Calculated properties

ordered Ba₁.₅Sr₀.₅CuO₃ in C2 was studied in MACE-MPA-0 (machine-learned potential), where its cell volume V equals 406.0 Å³, its number of atoms in the cell equals 24 and its volume per atom equals 16.92 Å³.

AuIn₄ in P4/mcc was studied in r2SCAN+rVV10, where its cell volume V (10 atoms) equals 244.2 Å³.

Within GAM, SrCa₃Ag₆In₂ in Pm is found to have a cell volume V of 329.5 Å³ and a number of formula units Z of 1.

Rb₄AgNp₃O₁₂ in Im3̄m was studied in r2SCAN+U, where its cell volume V equals 639.2 Å³ and its number of formula units Z equals 2.

Within MACE-MPA-0 (machine-learned potential), GeP₂ in Pa3̄ is found to have a cell volume V of 216.6 Å³ and a number of atoms in the cell of 12.

Within DFT-r2SCAN, PbFeO(BO3) in Pnma is found to have a cell volume V of 353.9 Å³, a number of atoms in the cell of 28 and a volume per atom of 12.64 Å³.

Within r2SCAN+rVV10, CsHgScI₆ in R3 is found to have a cell volume V (hexagonal axes) of 1187 Å³, a number of formula units Z of 3 and a volume per atom of 43.96 Å³.

Sr₂RhCoSi₂ in P4̄m2 was studied in DFT-r2SCAN, where its cell volume V equals 144.0 Å³, its number of formula units Z equals 1 and its volume per atom equals 24.00 Å³.

Within DFT-PBEsol, ordered KGaI₀.₅Br₂.₅ in P1 is found to have a cell volume V (10 atoms) of 327.4 Å³.

Within DFT-r2SCAN, La₂FeAl₄Ge₂ in I4/mmm is found to have a cell volume V of 368.6 Å³, a number of atoms in the cell of 18 and a volume per atom of 20.48 Å³.

AgLi2LaBi2 in P-3m1 was studied in DFT-PBEsol, where its cell volume V equals 140.2 Å³ and its number of formula units Z equals 1.

Within HISS+SOC, Zn₂SnSiBiAs₃ in P1 is found to have a cell volume V of 200.6 Å³ and a number of formula units Z of 1.

NiBi₃ in Pnma was studied in r2SCAN+rVV10, where its cell volume V (16 atoms) equals 417.9 Å³ and its volume per atom equals 26.12 Å³.

Sc₃Sn in Pm3̄m was studied in DFT-r2SCAN, where its cell volume V equals 91.98 Å³, its number of formula units Z equals 1 and its volume per atom equals 22.99 Å³.

TlF in Fm-3m was studied in DFT-r2SCAN, where its cell volume V equals 171.8 Å³ and its number of formula units Z equals 4.

Within r2SCAN+U, popovite (Cu₅O₂(AsO₄)₂) is found to have a cell volume V (17 atoms) of 203.1 Å³ and a volume per atom of 11.95 Å³.

Within DFT-PBEsol, CoPtAgAl in F4̄3m is found to have a cell volume V (Z = 4) of 223.0 Å³.

Y₂Co₃Al in R3̄m was studied in PET-OMat-S (machine-learned potential), where its cell volume V (hexagonal axes, 18 atoms) equals 288.5 Å³.

Within MS2, GaAlP₂ in P3m1 is found to have a cell volume V of 165.0 Å³, a number of formula units Z of 2 and a volume per atom of 20.62 Å³.

Within DFT-r2SCAN, Sc₃ZrNi₂ in P4/mmm is found to have a cell volume V (6 atoms) of 109.8 Å³ and a volume per atom of 18.29 Å³.

Within DFT-HSE06, Ba₂SrMoO₆ in I4/m is found to have a cell volume V of 312.4 Å³ and a number of atoms in the cell of 20.

ordered CdSe₀.₅Te₀.₅ in Pmn2₁ was studied in DFT (LDA), where its cell volume V (8 atoms) equals 243.8 Å³ and its volume per atom equals 30.48 Å³.

NbGe₅ in P2/c was studied in DFT-r2SCAN, where its cell volume V (Z = 12) equals 1413 Å³.

Th₅InAs₄ in Cmcm was studied in DFT-r2SCAN, where its cell volume V (40 atoms) equals 1114 Å³.